Calculated properties

Within HSEsol, Nb₂Ru₇Co (P3m1) (remark: doubtful) is found to have a cell volume V of 137.5 Å³ and a number of formula units Z of 1.
delafossite silver aluminate (R3̄m) was studied in DFT (PBEsol), where its unit cell volume (hexagonal axes) equals 131.5 Å³ and its number of atoms in the cell equals 12.
Y₄RuPt₃ (P4/mmm) was studied in r2SCAN meta-GGA, where its unit cell volume equals 165.4 Å³ and its number of formula units Z equals 1.
Within r2SCAN meta-GGA, Cu₇ZnSi₂ (I4/mmm) is found to have a cell volume (Z = 2) of 260.6 Å³ and a volume per atom of 13.03 Å³.
Within TPSS, Al3N2P (P3m1) is found to have a unit cell volume of 80.00 Å³ and a number of atoms in the cell of 6.
Within r2SCAN meta-GGA, Si₅O₄N₄ (Pca2₁) is found to have a cell volume V (Z = 4) of 622.4 Å³ and a volume per atom of 11.97 Å³.
Within r2SCAN meta-GGA, Sc₈C₃Se₂ (C2/m) is found to have a unit-cell volume (26 atoms) of 491.7 Å³.
FeCoNi (I4mm) was studied in MEAM (force field), where its unit-cell volume equals 68.04 Å³, its number of formula units Z equals 2 and its volume per atom equals 11.34 Å³.